{"formula": "TiZr2Hf2C3N2", "sg": "P-6m2, No. 187", "xc": "r²SCAN", "density [g/cm³]": 9.00, "energy above competing phases [meV/atom]": 111, "cohesive energy [eV/atom]": 7.46, "states at Fermi level [per eV per atom]": 0.24}